Calculated properties

Task: estimate the SevenNet-l3i5 (machine-learned potential) result for Fe3RuPtNi in P4mm, No. 99 (remark: not the ground state).
Answer: unit cell volume 76.26 Å³ and number of formula units Z 1

Q: What does r2SCAN+rVV10 give for rock-salt LaN?
A: The unit cell volume (Z = 4) is 148.0 Å³.